Simulation summary

At the r²SCAN with HSE06 band edges level, a C dopant on a N site (C_N) in orthorhombic magnesium germanium nitride (Pna21) (4a site at (0.1, 0.14, 0.41)) shows a free-to-bound emission linewidth at room temperature (electron capture in charge state 0) of 0.50 eV.